Simulation summary

* GdBiO3 (space group R-3, no. 148): r2SCAN cell volume V (hexagonal axes) 476.7 Å³, number of formula units Z 6, volume per atom 15.89 Å³
* La2Pt5Si2 (space group P4/mmm, no. 123): PET-OMat-S (machine-learned potential) cell volume 170.0 Å³, number of formula units Z 1, volume per atom 18.89 Å³
* YFe2 (space group Fd-3m, no. 227): PBEsol volume of the unit cell (Z = 8) 360.8 Å³
* η-AuSn4 (space group Ccce, no. 68): HSE12s unit cell volume (20 atoms) 507.0 Å³, volume per atom 25.35 Å³